DFT results

## V₂WSi₆ (vanadium tungsten silicide) (#21)
PBEsol+DMFT results
electronic heat capacity coefficient γ: 12.483 mJ/(mol K²)

## intermetallic IrNiSn₄ (#123), (101) facet, 3.6 Å film
PBEsol+DMFT results
electronic heat capacity coefficient γ: 12.402 mJ/(mol K²)